When hole self-trapping in MgHg3Se4 in P-43m, #215 is calculated with r²SCAN+rVV10 (remark: no self-trapped carrier was found), the trapping energy is 0.00 eV. When a Si-for-Ga substitution (next to 12 Ga) in HfGa7 in Fm-3m, #225 (on 1 of 28 sublattice sites) is calculated with DFT (LDA) (remark: doubtful: it includes the strain energy of another functional's geometry), the substitution energy is 0.62 eV.